Within rVV10, a 2D sheet of cadmium tin sulfide CdSn2S3 [Imm2] (1 layer) is found to have an energy of cleavage of 0.52 J/m^2.

Within PET-OMat-S+D3(BJ) (machine-learned potential), a 2D sheet of GaGeSe [R-3m] (2 layers) is found to have an energy of cleavage of 0.29 J/m^2.

Within r²SCAN+D3(BJ), a 2D sheet of Bi3Sb3S4Te5 [P1] (2 layers) is found to have an energy of cleavage of 0.34 J/m^2.

Within HSE06+D3, a 2D sheet of ScSeCl [Pmmn] (3 layers) is found to have an energy of cleavage of 0.19 J/m^2.